When BaPtSn2 in Cmcm, no. 63 is calculated with r2SCAN meta-GGA, the formation energy per atom is -0.82 eV/atom.
We ran PET-MAD-S 1.6 (machine-learned potential) on ordered Ge0.5Si0.5S2 in I-4, no. 82 and found that its formation energy per atom is -0.60 eV/atom.
We ran WC on Ba4Rh2Au2CN in I4/mmm and found that its formation energy per atom is -0.54 eV/atom.
When YRhTiO5 in P2_1, no. 4 is calculated with r2SCAN meta-GGA, the formation energy per atom is -2.59 eV/atom.
When Sr3PtCu in P2_1/m, no. 11 is calculated with r2SCAN meta-GGA, the formation energy per atom is -0.40 eV/atom.
We ran r2SCAN meta-GGA on Ba7Ca5 in C2/m, no. 12 and found that its formation energy per atom is 0.03 eV/atom.
When Pr4C2Cl5 in Immm, no. 71 is calculated with r2SCAN meta-GGA, the formation energy per atom is -1.87 eV/atom.
When aluminum arsenate in Cmmm, no. 65 is calculated with r2SCAN meta-GGA, the formation energy per atom is -2.16 eV/atom. When AlAsO4 (P3121) is measured, the formation enthalpy is -1431.1 kJ/mol, or -2.4721 eV/atom (298.15 K).